Computed values

A15 V3Ir was studied in SevenNet-0 (machine-learned potential), where its unit cell volume equals 109.6 Å³ and its number of atoms in the cell equals 8.